First-principles data

crystal & space group & case & method & result \\
\hline
zinc metasilicate ilmenite & - & +1.2% uniaxial strain along [0001] & MACE-MPA-0+D3(BJ) (machine-learned potential) & strain energy per atom 1.051 meV/atom; stress along the uniaxial loading direction (positive for tension) 3.057 GPa \\
In2Ga3P4Sb & R3m & +1.6% biaxial strain in the (0001) plane & SOGGA & strain energy per atom 5.189 meV/atom; mean in-plane stress σ$_∥$ (positive = tensile) 2.239 GPa \\
rock-salt magnesium selenide & - & +3.6% uniaxial strain along [001], other dimensions held & PBEsol & strain energy per atom 8.918 meV/atom; stress along the uniaxial loading direction (positive for tension) 3.727 GPa \\
rock-salt indium nitride & Fm-3m, No. 225 & +3% uniaxial strain along [110] & r2SCAN+SOC & strain energy per atom 9.365 meV/atom; stress along the uniaxial loading direction (positive for tension) 7.715 GPa \\